Simulation summary

Within r²SCAN+rVV10, MoSi2N4 monolayer in contact with Rh (110) is found to have a rigid work of separation of 0.873 J/m², an out-of-plane spacing between the 2D layer and the electrode of 2.265 Å and a contact work function of 4.539 eV. Within DFT (r2SCAN), hexagonal AuTi6Sb2 (P-62m) is found to have a ⟨q_Bader⟩(Ti) of 1.07 e, a ⟨q_Bader⟩(Au) of -2.55 e and a ⟨q_Bader⟩(Sb) of -1.93 e. cubic Ga2Ti6Se (Fm-3m) was studied in DFT-PBEsol, where its Hill-averaged shear modulus GH equals 38.74 GPa, its isotropic Young's modulus in the Voigt–Reuss–Hill (VRH) scheme equals 104.3 GPa, its C11 equals 157.3 GPa, its C12 equals 91.26 GPa and its C44 equals 43.10 GPa. monoclinic Nb3LiO8 (Cm) was studied in r²SCAN shifted to the HSE06 gap, where its lowest photon energy with direct absorption coefficient α_dir ≥ 1 μm⁻¹ equals 4.28 eV, its calculated absorption onset relative to the band gap equals 0.44 eV, its lowest photon energy with direct absorption coefficient α_dir ≥ 10 μm⁻¹ equals 4.71 eV, its coefficient of direct absorption for 589 nm light equals 0.00 per μm and its theoretical maximum power conversion efficiency of a 0.5 μm thick solar cell from direct absorption equals 0.0 %. tetragonal Cu4Cr (I4/m) was studied in DFT-PBEsol, where its net magnetization equals 0.63 μB per atom. Within r²SCAN+rVV10, PdTe2Se (P-1) is found to have an electric field gradient Vzz at Se of -50.7 ×10²¹ V/m² and an asymmetry parameter η of the Se EFG tensor of 0.55. Within DFT (r2SCAN), monoclinic Zn11AgY (C2/m) is found to have a C_abs/V of a small sphere in water (400–700 nm) of 11 μm²/μm³ and a C_abs/V of a small sphere in water (700–1350 nm) of 3.7 μm²/μm³. Within hybrid DFT (HSE06), a film, in (0001) orientation, of NiCo2Ta (ca. 12 Å thick, in the ordered crystal's own setting) is found to have a calculated bandgap of 0.00 eV. monoclinic NiLiO2 (C2/m) was studied in DFT (r2SCAN), where its volume equals 8.3 Å3/atom. Li3Co(CO3)(PO4) (P21/m) was studied in r²SCAN+U, where its ⟨q_Bader⟩(Li) equals 0.91 e, its ⟨q_Bader⟩(Co) equals 1.45 e, its ⟨q_Bader⟩(C) equals 2.35 e, its ⟨q_Bader⟩(P) equals 3.87 e and its ⟨q_Bader⟩(O) equals -1.49 e. orthorhombic RbH3FPO4 (Pna2_1) was studied in DFT (r2SCAN), where its band gap pressure coefficient equals 156 meV/GPa, its calculated V(dE_g/dV) equals -3.96 eV, its calculated dE_g^dir/d ln V equals -4.17 eV and its bulk modulus equals 25.3 GPa. Within r²SCAN + spin-orbit coupling, holes in trigonal InSiTe3 (P-31m) (remark: The undoped crystal's own electrons and holes change the coefficient by 10 μV/K or more up to 10¹⁸ per cm³ at 600 K and up to 10¹⁹ at 900 K, and the second set's often at heavier doping and lower temperature too. Those values, of which some even have their sign reversed, hang on the gap, and on giving electrons and holes the same relaxation time. r2SCAN usually makes a gap too narrow. HSE06 gives these bands a gap of 0.81 eV) is found to have a S (900 K, doping 1e+18 cm⁻³) of -73 uV/K, a S (900 K, doping 1e+19 cm⁻³) of 306 uV/K, a S (900 K, doping 1e+20 cm⁻³) of 300 uV/K and a S (900 K, doping 1e+21 cm⁻³) of 144 uV/K. rhombohedral NaMgAlS3O12 (R3c) was studied in DFT (r2SCAN), where its electric field gradient Vzz at S equals -2.42 ×10²¹ V/m², its asymmetry parameter η of the S EFG tensor equals 0.50, its absolute value of eQV_zz/h at the sulfur nucleus equals 4.06 MHz and its highest-frequency S NQR line equals 2.12 MHz. Within hybrid DFT (HSE06), trigonal In3Pd2Ag4Au3 (P3m1) is found to have a calculated bandgap of 0.00 eV. Within r²SCAN+rVV10, with independent particles, In2SbTe (P4/mmm) is found to have an extinction coefficient k of the film at 193 nm of 2.03, a n (film, λ = 193 nm) of 1.12 and a thickness giving an optical density (OD) of 3 at a wavelength of 193 nm of 55 nm. Within r²SCAN + spin-orbit coupling, holes in monoclinic SnHgAg2Te3S (Cm) (remark: The undoped crystal's own electrons and holes change the coefficient by 10 μV/K or more up to 10¹⁸ per cm³ at 300 K, up to 10¹⁹ at 600 K and up to 10²⁰ at 900 K, and the second set's often at heavier doping and lower temperature too. Those values, of which some even have their sign reversed, hang on the gap, and on giving electrons and holes the same relaxation time. r2SCAN usually makes a gap too narrow. HSE06 gives these bands a gap of 0.43 eV) is found to have a S (900 K, doping 1e+18 cm⁻³) of -95 uV/K, a S (900 K, doping 1e+19 cm⁻³) of -29 uV/K, a S (900 K, doping 1e+20 cm⁻³) of 236 uV/K and a S (900 K, doping 1e+21 cm⁻³) of 133 uV/K. Within DFT-PBEsol, hexagonal Tl3PO4 (P6_3) is found to have an average high-frequency dielectric constant of 4.760, a long-wavelength refractive index n∞ averaged over polarisation directions of 2.182 and a ne − no of 0.065. Within DFT (r2SCAN), CaCu5 (R32) is found to have an ε2 at 0.5 eV excluding the intraband (Drude) term of 90, an ε2 at 0.75 eV excluding the intraband (Drude) term of 53, an ε2 at 1 eV excluding the intraband (Drude) term of 53, an ε2 at 1.25 eV excluding the intraband (Drude) term of 26, an ε2 at 1.5 eV excluding the intraband (Drude) term of 16 and an ε2 at 2 eV excluding the intraband (Drude) term of 9.5. Within r²SCAN+rVV10, tetragonal PdCa3Ba (I4mm) is found to have a lightness (L*) of 82, a CIELAB red-green coordinate a* of -5, a color parameter b* of 12 and a chroma C* of 13. BiCuSe2 (Pnma) was studied in r²SCAN+rVV10 (remark: without LO-TO splitting), where its highest-frequency Γ mode without LO–TO splitting equals 210 cm^-1. rhombohedral NbLi6RbO6 (R-3m) was studied in DFT (r2SCAN), where its per-atom electron population of the occupied Rb(4p) states equals 5.9, its occupied Rb 4p band center relative to the valence band maximum equals -9.85 eV, its per-atom electron population of the occupied Nb(4d) states equals 2.6, its occupied Nb 4d band center relative to the valence band maximum equals -3.22 eV, its per-atom electron population of the occupied O(2p) states equals 5.2 and its occupied O 2p band center relative to the valence band maximum equals -1.65 eV. Within DFT (r2SCAN), antiperovskite InMn3N is found to have a Mn 3d contribution to N(EF) in states per eV per Mn atom of 0.63, an In 5s contribution to N(EF) in states per eV per In atom of 0.047, an In 5p contribution to N(EF) in states per eV per In atom of 0.39 and a N 2p contribution to N(EF) in states per eV per N atom of 0.091. HoAl3 (Pm-3m) was studied in r²SCAN + spin-orbit coupling (remark: The undoped crystal's own electrons and holes change the coefficient by 10 μV/K or more up to 10²¹ per cm³ at 300 K, up to 10²¹ at 600 K and up to 10²¹ at 900 K, and the second set's often at heavier doping and lower temperature too. Those values, of which some even have their sign reversed, hang on the overlap, and on giving electrons and holes the same relaxation time. r2SCAN can close a real gap. In the DFT code and without spin-orbit coupling, HSE06 gives these bands no gap), where its S (undoped, τ ∝ 1/DOS, 300 K) equals 2 uV/K, its S (undoped, τ ∝ 1/DOS, 600 K) equals 1 uV/K and its S (undoped, τ ∝ 1/DOS, 900 K) equals 0 uV/K. Within DFT (r2SCAN), tetragonal Pb2Fr3F7 (I4/mmm) is found to have an effective mass of electrons of 0.57 m_e. Within DFT (r2SCAN), trigonal Cd2EuP2 (P-3m1) is found to have a Eu 5d contribution to N(EF) in states per eV per Eu atom of 0.014, a Eu 4f contribution to N(EF) in states per eV per Eu atom of 0.058, a Cd 4d contribution to N(EF) in states per eV per Cd atom of 0.00 and a P 3p contribution to N(EF) in states per eV per P atom of 0.008. Within r²SCAN+rVV10, C8H8FNO (Cc) is found to have an electron eff. mass (2° off the (100) normal) of 0.79 m_e, a me* (2° from [001]) of 1.4 m_e and an electron effective mass me* along the b direction of 3.5 m_e. monoclinic C8H9BrN2O (P2_1) was studied in r²SCAN + spin-orbit coupling, where its spin splitting of the valence band equals 9 meV, its valence-band linear Rashba/Dresselhaus spin-splitting coefficient equals 0.17 eV Å and its conduction-band spin splitting equals 0.00 meV. monoclinic Zr4CN3 (Pm) was studied in hybrid DFT (HSE06), where its calculated bandgap equals 0.00 eV. Within r²SCAN+rVV10 with HSE06 band edges, WC-type ZrTe (11-20) on a calcium ferrite-type SrIn2O4 (100) substrate (remark: this method failed a lab check: a barrier's change between two metals on one substrate) is found to have a φBn of -0.11 eV and a φBp of 3.59 eV. Within DFT (r2SCAN), YZrIr (Pnma) is found to have an ε2 at 0.5 eV excluding the intraband (Drude) term of 66, an ε2 at 0.75 eV excluding the intraband (Drude) term of 40, an ε2 at 1 eV excluding the intraband (Drude) term of 24, an ε2 at 1.25 eV excluding the intraband (Drude) term of 18, an ε2 at 1.5 eV excluding the intraband (Drude) term of 18 and an ε2 at 2 eV excluding the intraband (Drude) term of 16. A (100)-oriented surface of tetragonal Al2ZnSc2 (P4/mbm) (film thickness 6.5 Å) was studied in SG4 (remark: doubtful: it includes the strain energy of another functional's geometry), where its surface energy γ equals 1.64 J/m². Within DFT (r2SCAN), LaCuNb2O7Cl (P4/mmm) is found to have a hole eff. mass (ab plane) of 0.82 m_e.